[PET-MAD-S 1.6 (machine-learned potential)] rhombohedral HgInAsS (R3m): shear modulus (Hill average) = 19.68 GPa, Young's modulus (Hill average) = 52.64 GPa, elastic constant C11 = 82.24 GPa, elastic constant C12 = 38.27 GPa, elastic constant C13 = 36.61 GPa, elastic constant C33 = 99.72 GPa
[DFT-HSE06] BaLaSn2O6 (Fm-3m): shear modulus (Hill average) = 71.43 GPa, Young's modulus (Hill average) = 181.1 GPa, elastic constant C11 = 243.1 GPa, elastic constant C12 = 73.65 GPa, elastic constant C44 = 63.72 GPa, Poisson's ratio (Hill average) = 0.268
[SevenNet-0+D3(BJ) (machine-learned potential)] trigonal ordered GaTe0.5Se0.5 (P3m1): shear modulus (Hill average) = 11.66 GPa, Young's modulus (Hill average) = 30.77 GPa, elastic constant C11 = 57.21 GPa, elastic constant C12 = 26.38 GPa, elastic constant C13 = 13.50 GPa, elastic constant C33 = 41.82 GPa
[PET-OMat-S (machine-learned potential)] tetragonal Cu2HgPbSe4 (I-42m): shear modulus (Hill average) = 16.41 GPa, Young's modulus (Hill average) = 44.35 GPa, elastic constant C11 = 63.12 GPa, elastic constant C12 = 42.35 GPa, elastic constant C13 = 43.70 GPa, elastic constant C33 = 61.90 GPa